{"formula": "Cs₂HgO₂", "sg": "I4/mmm", "xc": "r2SCAN", "volume of the conventional unit cell (Z = 2) [Å³]": 284.2}
{"formula": "NaCaBi", "sg": "F-43m", "xc": "r2SCAN", "unit cell volume (Z = 4) [Å³]": 419.5, "volume per atom [Å³]": 34.96}
{"formula": "ZrTiPbN₂", "sg": "Cmcm", "xc": "SevenNet-l3i5 (machine-learned potential)", "remark": "doubtful: it relaxed to a cell whose proportions differ from the given one's by over 8%", "volume of the unit cell (Z = 4) [Å³]": 334.7}
{"formula": "CrMoNi8", "sg": "P4/m", "xc": "LDA", "cell volume V [Å³]": 105.2, "number of formula units Z": 1}
{"formula": "K₃In₂I₅", "sg": "I4/mmm", "xc": "r2SCAN", "volume of the conventional unit cell [Å³]": 874.5, "number of atoms in the cell": 20}
{"formula": "Sc3ZnGa2", "sg": "P4/mmm", "xc": "r2SCAN", "unit cell volume (Z = 1) [Å³]": 111.3}
{"formula": "Tl2Hg3Se4", "sg": "C2/c", "xc": "r2SCAN", "volume of the conventional unit cell (36 atoms) [Å³]": 1066}
{"formula": "MnPtAgPb", "sg": "F-43m", "xc": "PBEsol", "unit-cell volume (16 atoms) [Å³]": 284.0}